DFT results

Compound; Symmetry; System; Method; Remark; Result
Ca2GeP2; Cmc2_1; -; r2SCAN meta-GGA; -; "index of refraction for a-polarized light 3.503; refractive index for polarisation parallel to the b-axis 3.269; refractive index for light polarized along the c axis 3.237"
SrAg2In5; Immm; -; r2SCAN meta-GGA; -; "bandwidth of hyperbolic dispersion 0.00 eV; average imaginary part of the interband relative permittivity (800–2500 nm) 56"
Ni7ZnP2; I4/mmm; -; r2SCAN meta-GGA; -; "mean Bader atomic volume of nickel 11.1 Å^3; mean Bader atomic volume of zinc 10.9 Å^3; mean Bader atomic volume of phosphorus 12.7 Å^3"
HfRh3B; Pm-3m; point defect V_Rh⁰, supercell size: 35 atoms, reference: pure elements; HSE06 hybrid DFT; doubtful: it includes the strain energy of another functional's geometry; energy of formation 1.6 eV
Ru2B; P6_3/mmc; spin-orbit: if heavy; linear response in r²SCAN; -; electron-phonon coupling constant λ 0.22
Bi2ZnO4; Cc; -; HSE06 hybrid DFT; -; calculated bandgap 2.1 eV
Bi3NbO7; C222_1; (001) face, Bi2O3-terminated, with O beneath, from the bulk band edges; r2SCAN meta-GGA; -; surface IP 4.8 eV
LiTlTe2; I-42d; -; GGA-PBEsol; -; V/N 33 Å³ per atom